DFT results

## Ra2HgSn [Fm-3m]
r²SCAN shifted to the HSE06 gap results
absorption coefficient at 589 nm from direct transitions: 100 per μm
ideal solar cell efficiency for a 0.5 μm thick absorber with direct absorption only: 4.9 %

## rhombohedral InTa6Cl18 [#148]
r²SCAN shifted to the HSE06 gap results
absorption coefficient at 589 nm from direct transitions: 5.1 per μm

## TlUBr4 [C2/c]
r²SCAN+U shifted to the HSE06 gap results
absorption coefficient at 589 nm from direct transitions: 1.3 per μm

## LiInSi [F-43m]
r²SCAN shifted to the HSE06 gap results
absorption coefficient at 589 nm from direct transitions: 36 per μm
ideal solar cell efficiency for a 0.5 μm thick absorber with direct absorption only: 8.8 %

## cubic Sc3Au3Sb4 [#220]
r²SCAN shifted to the HSE06 gap results
absorption coefficient at 589 nm from direct transitions: 72 per μm
ideal solar cell efficiency for a 0.5 μm thick absorber with direct absorption only: 21.0 %